Simulation summary

[r²SCAN] Zr2NiGa3 (31-1) [Cm] (remark: on the ZrNi side of (31−1), with the saddle 0.33 eV below the gas): r2SCAN NH3(g) dissociative chemisorption barrier = 0.00 eV